Formula	Space group	Theory	Bader partial charge averaged over Nb sites [e]	Bader partial charge averaged over Rh sites [e]	Bader partial charge averaged over Zn sites [e]
NbRh6Zn5	Cmmm	r2SCAN meta-GGA	1.51	-0.60	0.42